DFT results

[r2SCAN+U+rVV10] CrWCl6 in P-62m, hexagonal: maximum on-site magnetic moment = 2.68 μ_B, magnetisation μ0M = 0.00 T, E(lowest non-FM order) − E(FM) = -131 meV per magnetic atom
[r2SCAN+U] RbMnZrF7 in Cmcm: theoretical direct band gap = 4.72 eV
[HSE] AcInO3 in Pnma, orthorhombic: theoretical direct band gap = 3.92 eV
[GGA-PBE] LuAsTe in Cmcm, orthorhombic, (010)-oriented surface: surface energy γ = 0.01 J m-2